Calculated properties

Within r2SCAN+rVV10, against HSE06's band edges, P(S) in monoclinic LiZn2AlS4 in Pc is found to have a donor ionization energy of 3.73 eV, an acceptor level above the VBM of 1.72 eV, a depth of the defect's deepest level from the nearer band edge of 1.72 eV, an acceptor PL peak energy of 1.87 eV and a classical carrier capture barrier ΔEb of 1.46 eV.